Computed values

Co1 Si2 Y1 (Cmcm, orthorhombic) by the RPA on formation and cohesion (on r2SCAN's orbitals) (remark: from ferromagnetic hcp Co) => formation energy from exact exchange plus RPA correlation (EXX+RPA) -0.73 eV atom⁻¹
Ga2 Ge1 Pd5 (Pbam, orthorhombic) by the RPA on formation and cohesion (on r2SCAN's orbitals) => formation energy from exact exchange plus RPA correlation (EXX+RPA) -0.60 eV atom⁻¹, cohesive energy in the random-phase approximation 4.00 eV atom⁻¹